First-principles data

HfSn2Se6 (space group #148) / BEEF-vdW / formation energy per atom: -0.6 eV atom⁻¹